Simulation summary

Formula & Symmetry & Method & Result \\
\hline
Al2 Co4 Nb1 Ti1 & P4/mmm & PBE & cell volume (8 atoms) 102.9 Å³ \\
Cd2 Pb1 Se3 & C2/c & MACE-MPA-0 (machine-learned potential) & cell volume (24 atoms) 617.8 Å³; volume per atom 25.74 Å³ \\